[RS-DDH] Ga2InN3 (Pmn21, #31), lead replacing indium (Pb_In), 1 in 4: computed gap between the highest occupied and lowest unoccupied levels = 0.000 eV
[SOGGA] In2BaTe4 (Cccm, #66), antimony replacing tellurium (Sb_Te) (site 1 of 2), 1 in 16: computed gap between the highest occupied and lowest unoccupied levels = 0.137 eV
[r2SCAN meta-GGA] ZnHg3STe3 (R3m, #160): computed gap between the highest occupied and lowest unoccupied levels = 0.197 eV
[RS-DDH] α-Y2NCl3, oxygen replacing chlorine (O_Cl) (3-fold site), 1 in 12: computed gap between the highest occupied and lowest unoccupied levels = 2.568 eV, net spin magnetic moment per cell = 1 Bohr magnetons, maximum atom-resolved spin moment = 0.556 Bohr magnetons
[HSE12] OsHCl6 (C2/m, #12), iridium replacing osmium (Ir_Os), 1 in 4: computed gap between the highest occupied and lowest unoccupied levels = 1.178 eV, net spin magnetic moment per cell = 1 Bohr magnetons, maximum atom-resolved spin moment = 1.856 Bohr magnetons
[HSE06 hybrid DFT] Al3GaIn3N7 (R3m, #160), carbon replacing nitrogen (C_N) (site 3 of 7), 1 in 21: computed gap between the highest occupied and lowest unoccupied levels = 0.000 eV